| Compound | Symmetry | System | Theory | Result |
|---|---|---|---|---|
| Ta3Pd2Pt2 | Cmmm | - | r²SCAN | ΔEf -0.50 eV per atom |
| Cu2HfTe2Se | C2/m | Se on Te's site, site 4i at 0.42 0 0.63, in the growth that favours it most | r²SCAN with HSE06 band edges | formation energy (EF = Eg/2) 0.16 eV |